Simulation summary

* CaNiSb2 (P4/nmm): PBEsol+DMFT electronic heat capacity coefficient γ 5.688 mJ/(mol K²)
* tetragonal Sr2CoN2 (I4/mmm, #139): r2SCAN meta-GGA vibrational entropy (50 K) 11.0 J/(mol K), vibrational entropy (100 K) 42.5 J/(mol K), vibrational entropy (200 K) 98.5 J/(mol K), vibrational entropy (298 K) 139.0 J/(mol K), vibrational entropy (600 K) 218.5 J/(mol K), vibrational entropy (1000 K) 280.5 J/(mol K)
* AlB2 (P6/mmm): DFT-LDA lowest optical phonon at the zone centre (negative if imaginary) 301.9 cm⁻¹, mean linear thermal expansion coefficient at 300 K 8.836 10⁻⁶/K, thermal expansion coefficient across the c axis at 300 K 5.664 10⁻⁶/K, thermal expansion coefficient along the c axis at 300 K 15.18 10⁻⁶/K, mean Grüneisen parameter at 300 K 1.636, heat capacity at constant pressure at 300 K 47.91 J/(mol K); vs measured: heat capacity 43.64 J/(mol K) (AlB2 type)
* orthorhombic ScNi4Ga2 (Fmmm, #69): r2SCAN meta-GGA energy above hull 95 meV/atom, cohesive energy 4.45 eV/atom, states at Fermi level 0.76 per eV per atom, unenhanced Sommerfeld coefficient 12.46 mJ/(mol K²), density 7.70 g/cm³